DFT results

Calculations on AgCuPd6 in P4/mmm with DFT-r2SCAN yield a shear modulus of 49.4 GPa, a Young's modulus of 135 GPa, a Poisson ratio of 0.37, a volumetric mass density of 11.4 g/cm3, a B of 167 GPa and a universal anisotropy index A^U of 1.3.

With r²SCAN with HSE06 band edges, we obtain for antisite Mg on the Li sublattice (Mg_Li) in Os2Mg4LiH13 in P63/mmc (in equilibrium with the competing phases the host would decompose into) (remark: further charges may be stable) a formation energy (charge +1, Fermi level at VBM) of -2.83 eV and a formation energy (charge 0, Fermi level at VBM) of 1.36 eV.

Calculations on BaSr3In4P4 in I4mm with PET-MAD-S 1.6 (machine-learned potential) yield an atomic volume of 30 A^3/atom.

Calculations on LiAgTeCl6 in P-31c with r²SCAN+rVV10 yield an electron band mass of 1.20 m_0.

Calculations on MoTeS on ZrSSe with r²SCAN+rVV10 with HSE06 band edges (remark: this method failed a lab check: barrier for holes) yield a VBO (ZrSSe relative to MoTeS) of -0.080 eV.

Calculations on Ni6ScGe4 in P-6m2 with DFT-r2SCAN yield a heat of formation of -0.4 eV atom⁻¹.

With r²SCAN with HSE06 band edges, we obtain for an O self-interstitial (O_i) in B-Nb2O5 a zero-phonon line for electron capture in charge state +1 of 2.22 eV, a Franck-Condon shift dFC for capture of an electron by a center of charge +1 of 1.16 eV, a peak emission energy Eem for electron capture at charge +1 (if radiative) of 1.06 eV and a free-to-bound emission linewidth at 300 K (electron capture in charge state +1) of 0.67 eV.

Calculations on Fe10Si6B in P-31m with DFT-r2SCAN yield a heat of formation of -0.3 eV atom⁻¹.